DFT results

| Compound | Space group | Method | Result |
|---|---|---|---|
| AlBCaO₄ | I4̄ | GGA-PBE | unit-cell volume (14 atoms) 159.5 Å³ |
| AsGa₄PSb₂ | Cm | r²SCAN | unit-cell volume 401.5 Å³; number of formula units Z 2 |
| Xe | Fmmm | r²SCAN+D3(BJ) | unit-cell volume 543.5 Å³; number of atoms in the cell 8 |
| ThFeH6 | R-3m | r²SCAN | unit-cell volume (hexagonal axes) 199.2 Å³; number of atoms in the cell 24 |
| F₃Lu | P3̄m1 | GGA-PBEsol | unit-cell volume 55.15 Å³; number of formula units Z 1; volume per atom 13.79 Å³ |
| Al₅NiTi | Cm | r²SCAN | unit-cell volume (Z = 2) 211.7 Å³ |
| CdCs₂Se₃SnTe | P2₁ | r²SCAN | unit-cell volume (16 atoms) 572.9 Å³ |
| ZrPt5Zn4 | P4/mmm | GGA-PBEsol | unit-cell volume 146.3 Å³; number of formula units Z 1 |
| AlGeRe | I4mm | r²SCANh | unit-cell volume 84.60 Å³; number of formula units Z 2; volume per atom 14.10 Å³ |
| AlAs₃In₂ | I4̄m2 | GGA-PBE | unit-cell volume 328.9 Å³; number of formula units Z 2 |
| Sb₄Se₃ | R3̄m | optPBE-vdW | unit-cell volume (hexagonal axes) 625.3 Å³; number of atoms in the cell 21 |
| AuNdPb | P6₃/mmc | r²SCAN | unit-cell volume (Z = 2) 158.1 Å³ |
| CoRu₈ | I4/mmm | r²SCAN | unit-cell volume 250.1 Å³; number of formula units Z 2 |
| Cs2Cu2TiSe4 | P42/mcm | r²SCAN | unit-cell volume (18 atoms) 497.3 Å³ |
| CdMg2S2Se | R3m | r²SCAN | unit-cell volume (hexagonal axes, 18 atoms) 443.4 Å³ |
| CsO₄Re | I4₁/a | r²SCANh | unit-cell volume 512.4 Å³; number of atoms in the cell 24; volume per atom 21.35 Å³ |
| Fe₅NdP₃ | Cmcm | GGA-PBE | unit-cell volume 482.4 Å³; number of formula units Z 4 |
| SnGeSSe3 | Pm | PBE+D3(BJ) | unit-cell volume 276.5 Å³; number of formula units Z 2; volume per atom 23.04 Å³ |
| WO2 | P63/mmc | PBE+D3(BJ) | unit-cell volume 69.63 Å³; number of formula units Z 2 |
| MnNi2In3 | P4/mmm | r²SCAN | unit-cell volume (Z = 1) 96.54 Å³ |
| SrCa2Te3 | Immm | r²SCAN+rVV10 | unit-cell volume 404.0 Å³; number of formula units Z 2 |
| LiPSr | Pnma | r²SCAN+rVV10 | unit-cell volume 257.2 Å³; number of formula units Z 4; volume per atom 21.43 Å³ |
| Cr₂Ir₃Pt₃ | Fmmm | r²SCAN | unit-cell volume (32 atoms) 455.7 Å³ |
| TiTa2SiC4 | R3m | PET-OMAD-S (machine-learned potential) | unit-cell volume (hexagonal axes, Z = 3) 241.9 Å³ |
| double perovskite Cl₆Cs₂CuSb | - | HSEsol | unit-cell volume 1094 Å³; number of atoms in the cell 40 |
| Rb₂S₂ScSe₂Y | P2/m | r²SCANh | unit-cell volume 220.0 Å³; number of formula units Z 1; volume per atom 27.49 Å³ |
| PtSi₄TiZr₂ | Pm | GGA-PBEsol | unit-cell volume 128.8 Å³; number of formula units Z 1 |
| CuInPd₂ | P4/mmm | MACE-MPA-0 (machine-learned potential) | unit-cell volume (4 atoms) 63.08 Å³ |
| AlEr₂Si₂ | Immm | r²SCAN | unit-cell volume 196.4 Å³; number of atoms in the cell 10 |
| I₅Li₃Rb₂ | C2/m | r²SCAN+rVV10 | unit-cell volume 708.2 Å³; number of formula units Z 2 |
| PdPtSi₂ | Pmc2₁ | GGA-PBE | unit-cell volume 121.7 Å³; number of atoms in the cell 8 |
| CoGeLi₂O₄ | P2/m | GGA-PBEsol | unit-cell volume 70.46 Å³; number of atoms in the cell 8 |